Crystal & Space group & System & Method & Energy of cleavage [J/m2] \\
\hline
monoclinic At1 Br1 Mg1 & C2/m & 2D slab, 2L & r2SCAN+D3(BJ) & 0.21 \\